At the r²SCAN+U level, Cr1 F5 Mg1 (P2_1/c, #14) shows a Curie temperature TC of 4.7 K, a mean-field critical temperature of 13 K, a Curie–Weiss temperature of 13 K, a bandwidth of spin-wave excitations of 4.4 meV, a spin wave stiffness D of 2.5 meV Å² and an exchange constant A of 0.04 pJ/m.
At the r2SCAN level, InRhSbO6 (P-31c) shows a Curie temperature TC of 134 K, a mean-field critical temperature of 187 K, a Curie–Weiss temperature of 187 K and a bandwidth of spin-wave excitations of 138 meV.
According to r²SCAN+rVV10, Cr1 Se3 Sn1 (R-3, #148) has a Curie temperature TC of 151 K, a mean-field critical temperature of 235 K, a Curie–Weiss temperature of 235 K, a bandwidth of spin-wave excitations of 78 meV, a spin wave stiffness D of 134 meV Å² and an exchange constant A of 1.4 pJ/m.
According to r²SCAN+U+rVV10, Br6 I1 S1 V3 (Cm, #8) has a Curie temperature TC of 47 K, a mean-field critical temperature of 112 K, a Curie–Weiss temperature of 111 K, a bandwidth of spin-wave excitations of 52 meV, a spin wave stiffness D of 43 meV Å² and an exchange constant A of 0.35 pJ/m.
At the r2SCAN level, Fe2 K3 O4 (Fdd2, #43) shows a Curie temperature TC of 297 K, a mean-field critical temperature of 506 K, a Curie–Weiss temperature of -501 K, a bandwidth of spin-wave excitations of 72 meV, a spin wave stiffness D of 984 meV Å² and an exchange constant A of 2.7 pJ/m.
At the r²SCAN+U level, Cu2ScCrO4 (P-3m1) shows a Curie temperature TC of 41 K, a mean-field critical temperature of 92 K, a Curie–Weiss temperature of 92 K and a bandwidth of spin-wave excitations of 24 meV.
At the r2SCAN level, Ca1 Co1 Ga2 Zn1 (P4/mmm, #123) shows a Curie temperature TC of 332 K, a mean-field critical temperature of 455 K, a Curie–Weiss temperature of 455 K and a bandwidth of spin-wave excitations of 351 meV.
At the r2SCAN level, Au1 Pt9 Rh2 (P4/mmm, #123) shows a Curie temperature TC of 500 K, a mean-field critical temperature of 740 K, a Curie–Weiss temperature of 526 K and a bandwidth of spin-wave excitations of 1080 meV.